{"formula": "GaB2N2Sb", "sg": "Cm, no. 8", "xc": "DFT (PBEsol)", "unit-cell volume (Z = 2) [Å³]": 178.5}
{"formula": "KAgF2", "sg": "P63/mmc, no. 194", "xc": "PET-MAD-S 1.6 (machine-learned potential)", "volume of the conventional unit cell [Å³]": 131.8, "number of atoms in the cell": 8}